Simulation summary

Within r²SCAN+rVV10, NiPS in #60 is found to have a mh* (∥ a) of 2.1 m₀, a hole eff. mass (c direction) of 4.6 m₀ and a b-axis hole mass mh,b of 13 m₀. Within r²SCAN+rVV10, C4H7NO2S in #19 is found to have a mh* (∥ a) of 3.0 m₀ and a hole eff. mass (c direction) of 5.7 m₀.